formula & symmetry & system & functional & remark & result & experiment \\
\hline
I4/mmm TiAl3(001) on F-43m ZnSe(110) & - & - & r2SCAN+rVV10 & this method failed a lab check: work of separation & work of separation (WoS) 1.55 J m⁻² & - \\
rhombohedral NaTmS$_2$(10$\bar{1}$4) covered by orthorhombic As$_2$O$_5$(100) & - & - & r2SCAN+rVV10 & - & work of separation (WoS) 1.07 J m⁻²; minimum atom–atom distance between film and substrate 1.74 angstrom; interface dipole (ID) 1.18 eV & - \\
AuCa$_3$Sn$_3$ & C2/m & - & r²SCAN & - & nearest-neighbour Au–Sn distance 2.75 angstrom; first-neighbor distance r(Sn–Sn) 2.89 angstrom; nearest-neighbour Ca–Sn distance 3.21 angstrom; nearest-neighbour Ca–Au distance 3.27 angstrom & - \\
GeSe$_3$Sn$_2$ & C2/m & C2/m order & r²SCAN & - & E$_{form}$ -0.31 eV atom⁻¹ & - \\
hexagonal SrAg$_5$(10$\bar{1}$0) covered by cubic TaC(100) & - & - & r2SCAN+rVV10 & - & work of separation (WoS) 1.40 J m⁻²; minimum atom–atom distance between film and substrate 2.43 angstrom; CPD 0.534 eV & - \\
CoGe & P6$_3$/mmc & started as wurtzite & PET-OMat-S (machine-learned potential) & - & E$_{form}$ 0.24 eV atom⁻¹ & - \\
NaYbSe2 & R-3m & - & r²SCAN & - & ρλ figure of merit along the worst transport axis 442 ×10⁻¹⁶ Ω m² & - \\
Mo$_3$V$_4$ & R$\bar{3}$m & - & r²SCAN & - & mean atomic volume 14.2 Å³ per atom & - \\
zinc-blende InP & F$\bar{4}$3m & V$_{\mathrm{In}}$–P$_{\mathrm{In}}$ & HSE06 & P_In–v_In can rearrange into a lower defect; shallow levels aren't counted & min. stable charge state -1 e & - \\
Ni$_6$Pt & C2/m & - & r²SCAN & - & Ni-3d N(E$_F$) per eV per Ni atom 1.25; Pt-5d N(E$_F$) per eV per Pt atom 0.45 & - \\
crystalline PtW/a-ZrO$_2$ interface, with 7 O/nm² at the interface & - & - & r2SCAN with HSE06 band edges & a learned potential made the glass; doubtful & Schottky barrier Φ$_p$ 2.548 eV & - \\
CuF$_6$Nb & Fm$\bar{3}$m & - & SevenNet-l3i5+D3(BJ) (machine-learned potential) & - & minimum optical phonon frequency ω$_{min}$ at the Γ point (imaginary modes negative) -62.13 cm⁻¹ & - \\
Br$_2$MnO$_2$Sn$_2$ & C2/m & - & r2SCAN+U+rVV10 & - & electron band mass 0.41 m0 & - \\
La2Pt5Zn5 & Pmmm & - & r²SCAN & - & avg. Bader vol. (La) 21.4 Å3; avg. Bader vol. (Pt) 21.1 Å3; avg. Bader vol. (Zn) 13.9 Å3 & - \\
GaNb$_2$Ti & P4/mmm & - & r²SCAN & - & imaginary part of the interband dielectric function at 3 eV 19; imaginary part of the interband dielectric function at 5 eV 12 & - \\
Al$_2$GaN$_3$ & Cc & - & r²SCAN & - & elastic stiffness C46 -53.1 GPa & - \\
Sr4CaO5 & I4/m & - & r2SCAN+D3(BJ) & - & mean atomic volume 16.3 Å³ per atom & - \\
Ag$_2$KPSSe$_3$ & Cm & - & r2SCAN+rVV10 & - & convex hull distance ΔE$_{hull}$ 6 meV per atom; atomization energy per atom 3.24 eV atom⁻¹; calculated density 4.69 g/cm^3 & - \\
pyrochlore Ca$_2$O$_7$Ta$_2$ & - & - & r²SCAN & - & theoretical direct band gap with SOC 2.72 eV & - \\
CrS$_6$U$_2$ & P2$_1$/c & - & r²SCAN & - & magnetic moment per atom 0.67 μB per atom & - \\
LaCuTe2 & P2/m & - & HSE06 & - & theoretical direct band gap 1.36 eV; theoretical band-gap energy (incl. SOC) 0.72 eV; theoretical direct band gap with SOC 1.12 eV & - \\
Ge$_4$SiSn$_3$ & Amm2 & neutral Ge$_{\mathrm{Si}}$ defect, 32-atom cell, from the pure elements & HSE06 & doubtful: it includes the strain energy of another functional's geometry & energy of formation -0.22 eV & - \\
C$_{28}$H$_{20}$Cl$_2$F$_{10}$P$_2$Pt & P$\bar{1}$ & - & r2SCAN+rVV10 & - & 5d-projected electron count per Pt site in the occupied bands 8.8; occupied Pt 5d band center relative to the valence band maximum -2.12 eV; 2p-projected electron count per C site in the occupied bands 2.7; occupied C 2p band center relative to the valence band maximum -4.97 eV; 3p-projected electron count per P site in the occupied bands 2.6; occupied P 3p band center relative to the valence band maximum -4.73 eV & - \\
Hg$_2$MgTe$_3$ & Cmc2$_1$ & conduction-band electrons & r2SCAN with spin–orbit coupling & The undoped crystal's own electrons and holes change the coefficient by 10 μV/K or more up to 10¹⁸ per cm³ at 900 K, and the second set's often at heavier doping and lower temperature too. Those values hang on the gap, and on giving electrons and holes the same relaxation time. r2SCAN usually makes a gap too narrow. HSE06 gives these bands a gap of 0.83 eV & Seebeck coefficient at 600 K and a carrier concentration of 1e+18 cm⁻³ -262 μV/K; Seebeck coefficient at 600 K and a carrier concentration of 1e+19 cm⁻³ -108 μV/K & - \\
C$_{16}$H$_{12}$Cl$_4$CuN$_2$O$_5$ & P$\bar{1}$ & - & r2SCAN+rVV10 & - & convex hull distance ΔE$_{hull}$ 263 meV per atom; atomization energy per atom 4.94 eV atom⁻¹; calculated density 1.92 g/cm^3 & - \\
diamond (C) & - & - & SCAN & - & bulk modulus K 467 GPa & bulk modulus = 442 GPa (cubic, 298 K) \\
Fe2Rh4ZnAl & P4/mmm & - & r²SCAN & - & electric field gradient V$_{zz}$ at Al -0.03 ×10²¹ V/m² & - \\
M'-O$_4$TaY & - & V$_{\mathrm{O}}$ defect, site 4g at 0.27 0.44 0.99 & r2SCAN with HSE06 band edges & - & 0–0 transition energy for hole capture starting from charge state +1 3.68 eV; Franck-Condon shift d$_{FC}$ for capture of a hole by a center of charge +1 1.54 eV; average phonon energy ⟨ħω⟩ for hole trapping at a defect of charge +1 43 meV; S (Huang–Rhys, lower bound) for h⁺ capture at q = +1 35.8; classical energy barrier for hole capture by multiphonon emission at charge +1 0.74 eV; luminescence band maximum for radiative capture of a hole by the defect with charge +1 2.14 eV & - \\
Ge$_4$Pb$_3$Sn & P3m1 & - & GGA-PBEsol & - & minimum optical phonon frequency ω$_{min}$ at the Γ point (imaginary modes negative) 13.20 cm⁻¹ & - \\
Al$_3$As$_4$Sb & P3m1 & - & SOGGA & without LO-TO splitting & maximum zone-center phonon frequency (no LO-TO splitting) 360 cm⁻¹ & - \\
CdTe$_2$Zn & P3m1 & vanadium-for-Zn substitution, 1 in 9 & r²SCAN & doubtful: the run may have ended in a false, metastable or unconverged electronic or spin state & ΔE$_{sub}$ 0.94 eV & - \\
Sc2TeO6 & P321 & - & an optimally tuned hybrid (PBE-based, with a spin-orbit correction) & - & min. direct gap minus E$_g$ (optimally tuned hybrid DFT) 0.11 eV & - \\